DFT (r2SCAN) predicts that GdZn$_2$ in Imma has a magnetic moment of 7.75 μB per formula unit.

DFT (r2SCAN) predicts that NaPdIn2 in P4/mmm has a magnetic moment of 0.00 μB per formula unit.

DFT (r2SCAN) predicts that Mg$_5$O$_6$V in P-3m1 has a magnetic moment of 0.00 μB per formula unit.

DFT (r2SCAN) gives AgMnPt$_4$ in P4/mmm a magnetic moment of 4.72 μB per formula unit.